Simulation summary

Formula & Symmetry & Functional & Remark & Result \\
\hline
Si₅C₃ & #215 & DFT (PBEsol) & - & cell volume 99.84 Å³; number of atoms in the cell 8; volume per atom 12.48 Å³ \\
Ag₈Al₃Ga₃ & #6 & DFT (PBEsol) & - & unit cell volume 230.1 Å³; number of formula units Z 1 \\
LaRu2Si2 & I4/mmm & DFT (r2SCAN) & - & unit-cell volume 178.8 Å³; number of atoms in the cell 10 \\
zinc-blende CdTe & F-43m & DFT (PBEsol) & - & cell volume V (8 atoms) 273.8 Å³ \\
RuSn₂ & #140 & DFT (PBEsol) & - & conventional cell volume (12 atoms) 230.8 Å³; volume per atom 19.23 Å³ \\
Na₃InF₆ & #14 & DFT (r2SCAN) & - & unit cell volume (Z = 2) 265.6 Å³ \\
SrYAgSe₃ & #63 & DFT (r2SCAN) & - & cell volume 619.0 Å³; number of atoms in the cell 24 \\
Ba2ZnCd & P4/mmm & WC & - & unit cell volume (4 atoms) 134.9 Å³; volume per atom 33.71 Å³ \\
MgO & #225 & SCAN & - & unit cell volume 73.28 Å³; number of atoms in the cell 8 \\
MgNiTi₂O₆ & #146 & r2SCAN+U & - & unit cell volume (hexagonal axes) 305.7 Å³; number of formula units Z 3 \\
La2RhAu3Ge4 & P-4m2 & DFT (r2SCAN) & - & cell volume (Z = 1) 204.6 Å³ \\
CsRe(PO₄)₂ & #147 & DFT (r2SCAN) & - & volume of the conventional unit cell 190.0 Å³; number of formula units Z 1 \\
Ti₆In₂O & #12 & DFT (r2SCAN) & - & unit cell volume 293.2 Å³; number of formula units Z 2; volume per atom 16.29 Å³ \\
Fe₂Ir₅Ni₂ & #12 & DFT (PBEsol) & not the ground state & cell volume V (Z = 2) 229.9 Å³; volume per atom 12.77 Å³ \\
As5P & Aem2 & PET-MAD-S 1.6+D3(BJ) (machine-learned potential) & doubtful: it relaxed to a cell whose proportions differ from the given one's by over 8% & conventional cell volume (24 atoms) 550.7 Å³ \\
C₁₆H₁₃N₃O₂ & #2 & r2SCAN+rVV10 & - & unit cell volume (68 atoms) 639.9 Å³; volume per atom 9.410 Å³ \\
NdPd₂Si₂ & #139 & DFT (PBEsol) & - & unit cell volume (Z = 2) 171.9 Å³ \\
GdZn3 & Pmmm & MACE-MPA-0 (machine-learned potential) & not the ground state & unit cell volume (Z = 1) 80.01 Å³ \\
chalcopyrite ZnSnN₂ & #122 & hybrid DFT (HSE06) & - & conventional cell volume 215.6 Å³; number of formula units Z 4; volume per atom 13.47 Å³ \\
InGaTe₂ & #23 & PET-OMat-S (machine-learned potential) & - & conventional cell volume 500.6 Å³; number of formula units Z 4 \\
Co2Ni6Rh & C2/m & DFT (r2SCAN) & - & unit-cell volume (18 atoms) 198.5 Å³; volume per atom 11.03 Å³ \\
Li₆TeO₆ & #148 & hybrid DFT (HSE06) & - & volume of the conventional unit cell (hexagonal axes, 39 atoms) 381.8 Å³ \\
AlB₂As₃ & #156 & rMS-RPBEl & - & unit cell volume (Z = 1) 101.5 Å³; volume per atom 16.92 Å³ \\
TaAs₂ & #12 & DFT (PBEsol) & - & unit-cell volume (12 atoms) 212.3 Å³ \\
Cs₂AgNpI₆ & #164 & r2SCAN+rVV10 & - & unit cell volume 429.1 Å³; number of formula units Z 1 \\
HfO2 & P42/nmc & MACE-MPA-0 (machine-learned potential) & - & unit cell volume 67.51 Å³; number of atoms in the cell 6 \\
CsBrCl₂ & #194 & DFT (r2SCAN) & - & unit cell volume (Z = 2) 408.5 Å³ \\
Pb₃Sn₂Se₄Te & #160 & PET-MAD-S 1.6 (machine-learned potential) & - & unit cell volume (hexagonal axes, 30 atoms) 895.0 Å³ \\
KLuZr₂O₆ & #25 & MACE-MPA-0 (machine-learned potential) & - & volume of the conventional unit cell 150.7 Å³; number of atoms in the cell 10; volume per atom 15.07 Å³ \\
YInAl₆O₁₂ & #1 & MACE-MPA-0 (machine-learned potential) & - & volume of the conventional unit cell 222.2 Å³; number of formula units Z 1 \\
Al2GeO5 & Pmmn & hybrid DFT (HSE06) & - & volume of the conventional unit cell (Z = 2) 155.7 Å³ \\
Bi₂IrAlO₆ & #123 & PBEsol+U & - & unit cell volume 115.4 Å³; number of atoms in the cell 10 \\